Calculated properties

- PuTaN3 [Pnma]: r2SCAN shifted to the HSE06 gap refractive index na at 589 nm 4.13, RI at 589 nm (along b) 4.09, index of refraction for c-polarized light (589 nm) 4.39
- MgSb₂Te₄ [R3̄m], temperature: 300, bands: hse06, carriers: electrons, doping: 19: perturbation theory (r2SCAN) ε∞ used in AMSET 17.5
- TlZnMoF₆ [Imma]: r2SCAN+U thallium electric field gradient (Vzz) -12.2 ×10²¹ V/m², asymmetry parameter η of the Tl EFG tensor 0.25, zinc electric field gradient (Vzz) -3.66 ×10²¹ V/m², asymmetry parameter η of the Zn EFG tensor 0.18, size of the Zn NMR quadrupolar coupling CQ 10.8 MHz, highest zero-field quadrupole resonance frequency of the Zn nuclei 3.21 MHz
- hexagonal Si₃N₄(101̄0) on a Ba₂Bi₂O₅(100) substrate: r2SCAN+rVV10 interfacial work of separation 1.85 J/m2, shortest film–substrate distance 1.60 Å, interface dipole 2.56 eV
- Y₈RhAg₂ [C2/m]: r2SCAN n(Y 4d) per atom summed over filled states 2.1, barycentre of the filled part of the Y 4d band referenced to the Fermi energy -1.33 eV, n(Rh 4d) per atom summed over filled states 8.4, barycentre of the filled part of the Rh 4d band referenced to the Fermi energy -2.66 eV, n(Ag 4d) per atom summed over filled states 9.7, barycentre of the filled part of the Ag 4d band referenced to the Fermi energy -5.23 eV
- HfTi₂ [P6/mmm]: r2SCAN bare intraband plasma frequency ħω_p 2.61 eV, smallest principal value of unscreened ħω_p 2.53 eV, lowest plasmon energy 8.84 eV, solar energy absorption of an opaque layer 41 %, T_vis of a 10 nm film 18 %, width of the energy range where the principal components of Re ε differ in sign 0.00 eV
- LaAgSn₂Se₄ [P2/m]: r2SCAN+rVV10 atomic volume 26.7 A^3/atom
- Y₆Ag₂N [P2₁/c]: r2SCAN silver electric field gradient (Vzz) -2.50 ×10²¹ V/m², asymmetry parameter η of the Ag EFG tensor 0.74, nitrogen electric field gradient (Vzz) 0.24 ×10²¹ V/m², asymmetry parameter η of the N EFG tensor 0.92, size of the N NMR quadrupolar coupling CQ 0.118 MHz, highest zero-field quadrupole resonance frequency of the N nuclei 0.116 MHz
- BP [P63mc], interstitial H: r2SCAN, against HSE06's band edges EC − ED 1.20 eV, depth of the defect's deepest level from the nearer band edge 0.97 eV, acceptor ionization energy ΔEA from the valence band edge 0.97 eV, formation energy of H_i⁺ at the VBM 2.63 eV
- NiPtZn [C2/m]: r2SCAN atomic volume 13.0 A^3/atom
- LiF₂H [R3̄m], (112̄0) biaxial strain, ε∥ = +4.5%, ε⊥ = 0: HSEsol calculated min. direct gap 10.09 eV
- ramsdellite TiO₂ [Pnma]: HSE06 calculated Eg 4.13 eV [observed: TiO2 (anatase, I41/amd): band gap = 3.2 eV]
- Na₃Ni₂FeO₆ [C2/m]: r2SCAN+U nearest-neighbour Ni–O distance 1.91 Å, nearest-neighbour Fe–O distance 2.00 Å, nearest-neighbour Na–O distance 2.28 Å
- K₃MnCr₂Se₆ [C2/m]: r2SCAN Mn 3d PDOS at EF (states/eV/Mn atom) 0.71, Cr 3d PDOS at EF (states/eV/Cr atom) 0.11, Se 4p PDOS at EF (states/eV/Se atom) 0.38
- B-type Sc₂O₃ [C2/m], conduction-band electrons: HSE06 + SOC max. power factor/τ (T = 300 K) 4.4 ×10¹⁰ W/(m K² s), max. power factor/τ (T = 600 K) 12 ×10¹⁰ W/(m K² s), max. power factor/τ (T = 900 K) 17 ×10¹⁰ W/(m K² s)
- BaSiS₃ [C2/c]: r2SCAN+rVV10 elastic stiffness constant C46 0.1 GPa